First-principles data

r²SCAN run on Y3Fe2Ge4 (space group C2/m) finished: elastic shear modulus = 50.1 GPa, modulus of elasticity in tension = 127 GPa, Poisson coefficient = 0.27, mass density = 6.36 g/cm³, bulk modulus B = 89.3 GPa, AU = 0.79
r²SCAN run on calcium uranium hafnium nitride (Ca₂UHfN₄) (space group P2/m) finished: EFG tensor eigenvalue Vzz for Hf = -12.8 ×10²¹ V/m², quadrupole asymmetry parameter for hafnium = 0.81, magnitude of the Hf quadrupole coupling constant = 1043 MHz, highest nuclear quadrupole resonance frequency of hafnium = 208 MHz
r²SCAN+rVV10 run on PbI₂/PtSTe heterobilayer finished: Eb = 10.7 meV Å⁻², interlayer distance = 3.84 angstrom, interface dipole = -0.0354 eV
r²SCAN+rVV10 run on Ca₃YCoHf₆Ti₅O₂₈ (space group P1) finished: K0 = 179 GPa
SevenNet-l3i5 (machine-learned potential) run on magnesium cadmium tin selenide (Mg₂CdSnSe₄) (space group C2) finished: polycrystalline transverse sound velocity = 2.235 km/s, elastic Debye temperature θD = 259.6 K
r²SCAN run on silver scandium tin selenide (Ag₃Sc₂SnSe₆) (space group C2/m) finished: real part ε1 of the complex permittivity for 633 nm light = 9.6, imaginary dielectric function ε2(633 nm) = 4.9
r²SCAN run on hexagonal close-packed Ti finished: vibrational contribution to the free energy at 50 K = 35 meV per atom, vibrational contribution to the free energy at 100 K = 33 meV per atom, vibrational contribution to the free energy at 200 K = 18 meV per atom, vibrational contribution to the free energy at 298 K = -8 meV per atom, vibrational contribution to the free energy at 600 K = -129 meV per atom, vibrational contribution to the free energy at 1000 K = -349 meV per atom
r²SCAN+rVV10 run on CdCl₂/GaSe heterobilayer finished: Eb = 10.3 meV Å⁻², interlayer distance = 3.50 angstrom, interface dipole = -0.0303 eV
HSE06 run on MnAl7W12O48 (space group P1) finished: calculated band gap Eg = 3.2 eV
r²SCAN run on copper titanium oxide (Cu₃Ti₄O₁₂) (space group Im3̄) finished: mass density = 4.88 g/cm³
HSE06+D3 run on Na₂H₂P₂O₇·6H₂O (space group C2/c) finished: calculated smallest direct band-gap energy Eg,dir = 7.29 eV, mass density = 1.95 g/cm³, decomposition energy ΔEd (compound minus competing phases) = 12 meV per atom [experimental value: density = 1.85 g/cm³]
r²SCAN+rVV10 run on ordered Cs₀.₅Na₀.₅BCl₄ (space group P3̄) finished: hole effective mass in the ab plane = 6.2 m_e, effective mass of holes in the c direction = 4.5 m_e
HSE06 run on iron indium chloride (FeIn₂Cl₈) (space group C2/m) finished: calculated smallest direct band-gap energy Eg,dir = 3.42 eV
r²SCAN+U and HSE06 run on Sr₂FeSbO₆ (space group C2/m) finished: static εr = 22
MS-B86bl run on Co-Cu-Al compound Co₂Cu₂Al₃ (space group I4mm) finished: magnetic moment per atom = 0.1 μB/atom
r²SCAN run on silver tantalum tungsten oxide (AgTaWO₆) (space group R3), 300 K finished: median mean free path (MFP) of heat-conducting phonons = 5.7 nm, median group velocity of heat-carrying phonons = 2.7 km/s, median relaxation time τ of the heat carriers = 2.4 ps